At the optB86b-vdW level, TlIn4O5(OH)Cl4 in Cmc21 shows a net magnetic moment of 0.00 μB per formula unit. At the r2SCAN level, Ca$_{2}$I$_{2}$SrTe$_{2}$ in R$\bar{3}$m shows a net moment per formula unit of 0.00 μB.